Simulation summary

According to DFT-r2SCAN, F<sub>7</sub>K<sub>2</sub>Ta in Pnma has a formation energy relative to the convex hull of 11 meV/atom, an E<sub>coh</sub> of 5.04 eV/atom, a mass density of 4.03 g cm⁻³ and a heat of formation with spin-orbit effects included of -3.460 eV/atom.
According to DFT-PBEsol, ZnGaF5 in Immm (-1.5% uniaxial strain along [100]) has a hole effective mass (harmonic mean over directions) of 1.921 m_0 and a uniaxial stress σ (positive in tension) of -3.880 GPa.